First-principles data

crystal & space group & functional & remark & result \\
\hline
La$_{4}$Ir$_{2}$Se & No. 166 & optB86b-vdW & - & volume of the conventional unit cell (hexagonal axes) 621.8 Å³; number of atoms in the cell 21 \\
hcp Re & P63/mmc & PBEsol & - & volume of the conventional unit cell (2 atoms) 29.11 Å³; volume per atom 14.56 Å³ \\
FeCoSi & C2/m & r2SCAN & - & volume of the conventional unit cell (24 atoms) 257.0 Å³ \\
In2TeSe & P-6m2 & r²SCAN+D4 & - & volume of the conventional unit cell 263.7 Å³; number of formula units Z 2 \\
wurtzite SiGe & No. 186 & SCAN & - & volume of the conventional unit cell 85.14 Å³; number of formula units Z 2; volume per atom 21.29 Å³ \\
In$_{4}$AlN$_{4}$As & No. 160 & PET-OMat-S (machine-learned potential) & - & volume of the conventional unit cell (hexagonal axes, 30 atoms) 508.5 Å³ \\
KTh$_{2}$N$_{3}$ & No. 164 & r2SCAN & - & volume of the conventional unit cell (6 atoms) 114.8 Å³ \\
Heusler LiAg$_{2}$Sn & - & PET-OMat-S (machine-learned potential) & - & volume of the conventional unit cell 300.1 Å³; number of formula units Z 4; volume per atom 18.76 Å³ \\
SrMo$_{3}$Te$_{3}$ & No. 176 & r²SCAN+rVV10 & - & volume of the conventional unit cell (Z = 2) 345.2 Å³; volume per atom 24.66 Å³ \\
Na$_{2}$MgZrTe$_{4}$ & No. 10 & r2SCAN & - & volume of the conventional unit cell (8 atoms) 232.9 Å³ \\
Y$_{3}$Ni$_{2}$CuSi$_{5}$S & No. 59 & r2SCAN & - & volume of the conventional unit cell 396.5 Å³; number of atoms in the cell 24; volume per atom 16.52 Å³ \\
Er$_{2}$CuSi$_{3}$ & No. 69 & PBE & - & volume of the conventional unit cell (Z = 8) 877.4 Å³ \\
Ta2W3 & R-3m & vdW-DF-cx & - & volume of the conventional unit cell (hexagonal axes) 247.5 Å³; number of formula units Z 3 \\
Y3InN & Pm-3m & PBEsol & - & volume of the conventional unit cell 107.9 Å³; number of formula units Z 1 \\
CsCl-type cesium iodide & No. 221 & vdW-DF-cx & - & volume of the conventional unit cell (Z = 1) 92.10 Å³ \\
Li$_{2}$ZnSnS$_{4}$ & No. 31 & MACE-MPA-0 (machine-learned potential) & - & volume of the conventional unit cell (Z = 2) 350.5 Å³ \\
AuIr(SO$_{4}$)$_{2}$ & No. 12 & r2SCAN & - & volume of the conventional unit cell (Z = 2) 337.9 Å³ \\
Ir$_{2}$WO$_{7}$ & No. 14 & r²SCAN+rVV10 & - & volume of the conventional unit cell 457.6 Å³; number of formula units Z 4 \\
rutile tungsten dioxide & - & PBEsol & - & volume of the conventional unit cell 65.55 Å³; number of atoms in the cell 6; volume per atom 10.93 Å³ \\
Ba2Au6AlTl5 & Pm & r²SCAN+D4 & - & volume of the conventional unit cell 351.2 Å³; number of atoms in the cell 14 \\
SrBiFeZrO$_{6}$ & No. 146 & HSE06 & not the ground state & volume of the conventional unit cell (hexagonal axes) 398.6 Å³; number of atoms in the cell 30; volume per atom 13.29 Å³ \\
half-Heusler HfPtGe & - & r²SCAN+rVV10 & - & volume of the conventional unit cell 229.1 Å³; number of formula units Z 4 \\
cesium scandium molybdate & No. 164 & RPBE & - & volume of the conventional unit cell (12 atoms) 266.5 Å³ \\
ScAl3N4 & Cm & PET-OMAD-S (machine-learned potential) & - & volume of the conventional unit cell 181.4 Å³; number of formula units Z 2 \\
PdAu2 & R-3m & r2SCAN & - & volume of the conventional unit cell (hexagonal axes) 299.7 Å³; number of formula units Z 6 \\
Sr$_{2}$P$_{2}$Se$_{6}$ & No. 14 & HSE06 & - & volume of the conventional unit cell (20 atoms) 550.8 Å³ \\
magnesium titanate & No. 87 & rigid-ion Morse (force field) & - & volume of the conventional unit cell 590.9 Å³; number of atoms in the cell 40; volume per atom 14.77 Å³ \\
ScHfRuIn & No. 99 & PBEsol & - & volume of the conventional unit cell (4 atoms) 75.04 Å³ \\
Ru$_{2}$MoAl$_{7}$Co & No. 8 & PET-OMat-S (machine-learned potential) & - & volume of the conventional unit cell 312.5 Å³; number of formula units Z 2; volume per atom 14.21 Å³ \\
MgHg3SeTe3 & R3m & PBEsol & - & volume of the conventional unit cell (hexagonal axes) 786.4 Å³; number of formula units Z 3 \\
CdTc2O7S & P3m1 & r2SCAN & - & volume of the conventional unit cell (11 atoms) 214.9 Å³ \\
C4H4Cl2HgN2 & C2/c & HSE06+D3(BJ) & - & volume of the conventional unit cell (52 atoms) 677.9 Å³ \\